r2SCAN+rVV10 run on Y8Si3PTe4 in No. 166 finished: atomic volume = 26.9 Å3/atom
GGA-PBEsol run on SrIn5 in No. 216 finished: atomic volume = 27.7 Å3/atom